With PBEsol+DMFT, we obtain for AlInTi2 [P4/mmm] (biaxially strained by -0.8% in the (100) plane) a γel of 11.368 mJ/(mol K²).

Calculations on Ni2YZr2 [I4/mmm] (in the YTa2Ni2 lattice) with PBEsol+DMFT yield a γel of 18.365 mJ/(mol K²).

Calculations on ZrCrN [P4/nmm] with PBEsol+DMFT yield a γel of 5.964 mJ/(mol K²).

Calculations on Co3Ag2Ru3 [P3m1] (on the lattice of Co3Ag2Cu3) with PBEsol+DMFT yield a γel of 43.776 mJ/(mol K²).

Calculations on Cl6MgMo [R-3] with PBEsol+DMFT yield a γel of 98.80 mJ/(mol K²).

With PBEsol+DMFT, we obtain for FePdPtTa [I-4m2] (biaxially strained by +1% in the (001) plane) a γel of 48.28 mJ/(mol K²).

With PBEsol+DMFT, we obtain for FeMn2Ti3 [P4/mmm] (biaxially strained by +1.5% in the (001) plane) a γel of 15.786 mJ/(mol K²).

With PBEsol+DMFT, we obtain for the (110) surface of Zr4TiZn [P4/mmm] (4.4 Å film) a γel of 19.602 mJ/(mol K²).

Calculations on V5Te2 [I4/mmm] (on the lattice of V5Se2) with PBEsol+DMFT yield a γel of 21.350 mJ/(mol K²).

When BCo (Pnma) is measured, the Sommerfeld coefficient is 0.66 mJ/(mol K²). With PBEsol+DMFT, we obtain for BCo [I41/amd] a γel of 4.232 mJ/(mol K²).

Calculations on β1-Ni3Si with PBEsol+DMFT yield a γel of 7.128 mJ/(mol K²).

With PBEsol+DMFT, we obtain for NbPt2 [Fd-3m] a γel of 10.335 mJ/(mol K²).